crystal	symmetry	functional	remark	total magnetic moment [μB per formula unit]
RhCo6	C2/m	TM	another spin order may be lower	11.33
Li2SiTeO6	C2	r2SCAN+rVV10	-	0.00
Ge2NiCl6	P-3	MS1	another spin order may be lower	2.00
LiVO3	R3c	DFT-PBE	-	0.00
CaCu2O4	I41/a	DFT-r2SCAN	-	0.00
RaSnWO6	P41	DFT-r2SCAN	-	0.00
BaY3InSi2	I4mm	DFT-r2SCAN	-	0.00
Zr6Rh16Si7	Fm-3m	DFT-r2SCAN	-	0.00
Ba2BiCu3O6	P4/mmm	DFT-r2SCAN	-	0.00
TiCu2F8	P-3m1	DFT-HSE06	another spin order may be lower	2.00
K2Ba5F12	R-3m	r2SCAN+rVV10	-	0.00
GeS2	Pbam	DFT-r2SCAN	-	0.00
Cu24AsP7Se16S16	Cm	r2SCANh	-	0.00
C8H20AsLiO4	C2/c	HSE06+D3(BJ)	another spin order may be lower	2.00
TaPd6Tl	P-6m2	DFT-PBE	-	0.00
GaAlSb2	I-42d	r2SCAN+rVV10	-	0.00
WFe3Ge4	R3	r2SCAN+rVV10	-	6.89
La2ZnO4	Cmce	DFT-r2SCAN	-	0.00
FeOCl·H2O	Aem2	r2SCAN+rVV10	-	0.00
Ge2MoSiO6	R3	PBEsol+SOC	another spin order may be lower	1.99
Nd3AlC	Pm-3m	DFT-r2SCAN	4f moments left out	0.00
Pb2FeMoO6	P4/mmm	TASK	another spin order may be lower	5.09
Ba7Mg	Fm-3m	DFT-r2SCAN	-	0.00
barium orthotitanate (Ba2TiO4)	P21/c	DFT-HSE06	-	0.00
Ta3Mn8Zn	P3m1	DFT-r2SCAN	other calculations of this phase find no net moment	6.97
VRe2N2	P63/mmc	DFT-r2SCAN	-	0.00
hexagonal perovskite Ba5Ta4O15	-	r2SCANh	-	0.00
TlSnSbSe3	P3m1	r2SCAN+rVV10	-	0.00
LaMnSbO6	P-31c	PBE+U	other calculations of this phase find no net moment	3.00
Ag15InAl16Te8S24	P1	HSEsol	-	0.00
GdAl2	Fd-3m	DFT-PBE	-	7.40
LaB2C2	P4/mbm	DFT-r2SCAN	-	0.00